Sr2RhTaO6 [P21/c] by r²SCAN → magnetic moment 0.00 μB/formula unit
ReLiN2 [P63/mmc] by r²SCAN → net moment 0.00 μB/formula unit
NbTa3S6 [P6322] by r²SCAN → total spin moment 0.00 μB/formula unit
murchisite (Cr5S6) [P-31c] by HSE (remark: not the ground state) → net magnetic moment 18.00 μB/formula unit
Ag3F13 [P1] by GGA-PBE → magnetic moment 0.00 μB/formula unit
Y2Ba2O5 [C2/m] by r²SCAN → magnetic moment 0.00 μB/formula unit
Ga4RbAs2 [Cmce] by r²SCAN+rVV10 → M_tot 0.00 μB per formula unit
Zn3HgSe4 [Pmn21] by r²SCAN+rVV10 → magnetic moment 0.00 μB per formula unit
Ga2ZnSiN4 [I-42m] by r²SCAN+rVV10 → total spin moment per formula unit 0.00 μB
RuTaZr2O8 [Imm2] by GGA-PBE (remark: another spin order may be lower) → total magnetic moment 1.00 μB per formula unit
ZnPtF6 [R-3] by r²SCAN → total spin moment 0.00 μB/formula unit
Nb3YC3 [R3m] by r²SCAN → net magnetic moment per f.u. 0.00 μ_B